Simulation summary

Q: What does PBEsol give for LuTlS2 [R-3m, #166]?
A: The volume is 24.0 Å³ per atom.